- orthorhombic ordered K0.5Na0.5TaO3 (space group Amm2), at 5 GPa: DFT (PBEsol) mean clamped-ion dielectric constant 5.360, isotropically averaged refractive index n(λ → ∞) 2.315